Computed values

With r2SCAN, we obtain for Y2MnCoGe2C (Cm, no. 8) a largest spin magnetic moment in an atom-centered sphere of 2.47 μ_B.
Calculations on BaSrInNbO6 (F-43m, no. 216) with r2SCAN yield an electron occupation of the 4d subshell per niobium atom of 2.6, a mean energy of the filled niobium 4d states measured from the valence band edge of -3.36 eV, an electron occupation of the 2p subshell per oxygen atom of 5.1 and a mean energy of the filled oxygen 2p states measured from the valence band edge of -1.78 eV.
Calculations on wurtzite magnesium selenide (uniaxial strain ∥ [11-20]: -2.25%, transverse dimensions constant) with GLLB-SC yield an electron effective mass of 0.24 m₀.
Calculations on HfZrMnRh (P4mm) with r2SCAN yield an electron occupation of the 4d subshell per rhodium atom of 8.3 and a mean energy of the filled rhodium 4d states measured from the Fermi level of -3.22 eV.